Computed values

1. ZrNb2Pd9 (space group I4/mmm): r2SCAN meta-GGA total magnetic moment per formula unit 0.00 μB
2. Mn2Co2Al4B (space group P4/mmm): r2SCAN meta-GGA magnetic moment per formula unit 4.6 μB